Calculated properties

ordered Ga$_{0.25}$Al$_{0.75}$P$_{0.5}$Sb$_{0.5}$ in P$\bar{4}$m2 was studied in DFT-PBE, where its unit cell volume (8 atoms) equals 200.7 Å³.

Within DFT-HSE06, Zr2Sn in P4/nmm is found to have a conventional cell volume (Z = 2) of 136.8 Å³.

Within DFT-PBEsol, MgCd2Te3 in P-3m1 is found to have a volume of the unit cell of 160.5 Å³, a number of formula units Z of 1 and a volume per atom of 26.75 Å³.

Within DFT-PBEsol, the Ti-Fe-Pd compound Ti$_{3}$Fe$_{2}$Pd in P4/mmm is found to have a unit cell volume (6 atoms) of 80.13 Å³ and a volume per atom of 13.35 Å³.

Within DFT-PBEsol, rock-salt LiCl in Fm-3m is found to have a conventional cell volume (Z = 4) of 129.8 Å³ and a volume per atom of 16.23 Å³.

ZnIrF$_{6}$ (zinc iridium fluoride) in P$\bar{3}$1c was studied in DFT-PBEsol, where its unit cell volume (Z = 2) equals 197.1 Å³.

Na$_{3}$Tm$_{2}$ScS$_{6}$ (sodium thulium scandium sulfide) in C2/m was studied in DFT-r2SCAN, where its unit-cell volume equals 511.0 Å³ and its number of formula units Z equals 2.

PbMgCd2Zn2Se6 in Cm was studied in DFT-HSE06, where its volume of the unit cell (24 atoms) equals 649.3 Å³.

the Fe-Pt-Ni compound Fe$_{3}$Pt$_{2}$Ni in P4/mmm was studied in DFT-PBEsol, where its volume of the conventional unit cell (6 atoms) equals 75.61 Å³.

IrAsP in P2$_{1}$ was studied in DFT-r2SCAN, where its unit cell volume (Z = 4) equals 197.0 Å³.

Within DFT-r2SCAN, OsO$_{2}$ (osmium oxide) in C2/m is found to have a unit cell volume of 315.9 Å³ and a number of formula units Z of 10.

Within GFN1-xTB (tight binding), simple cubic Sn is found to have a unit cell volume (1 atom) of 24.38 Å³.

Gd$_{2}$O$_{2}$Te in I4/mmm was studied in MACE-MPA-0 (machine-learned potential), where its unit cell volume (10 atoms) equals 199.9 Å³.

NbN (niobium nitride) in P$\bar{6}$2m was studied in DFT-r2SCAN, where its volume of the conventional unit cell (6 atoms) equals 68.76 Å³.

C6H13NO3 in P-1 was studied in r2SCAN+rVV10, where its unit cell volume equals 362.0 Å³ and its number of atoms in the cell equals 46.

Within PET-OMat-S (machine-learned potential), the Pd-Pt-Ni compound PdPt$_{2}$Ni$_{9}$ in Cmmm is found to have a volume of the unit cell of 289.8 Å³ and a number of atoms in the cell of 24.